Computed values

[GGA-PBEsol] WTiO₄ (Pmma): unit cell volume (Z = 2) = 134.9 Å³
[r²SCAN] ZrTa₅C₆ (P3̄m1): unit cell volume = 137.1 Å³, number of formula units Z = 1, volume per atom = 11.43 Å³
[PBE+D3] LaCl₃ (Fm3̄m): unit cell volume = 357.7 Å³, number of formula units Z = 4
[MACE-MPA-0 (machine-learned potential)] BaN2 (C2/c): unit cell volume = 241.5 Å³, number of formula units Z = 4, volume per atom = 20.13 Å³